Compound; Space group; Theory; Result
CuMn2F9; P-3m1; r²SCAN+U; "C11 170 GPa; C12 68.6 GPa; C13 91.2 GPa; C33 146 GPa; C44 71.8 GPa; C14 -32.9 GPa"
tetragonal Ti-Al compound Ti5Al11; #99; r2SCAN; "C11 217 GPa; C12 74.4 GPa; C13 60.7 GPa; C33 224 GPa; C44 99.7 GPa; C66 104 GPa"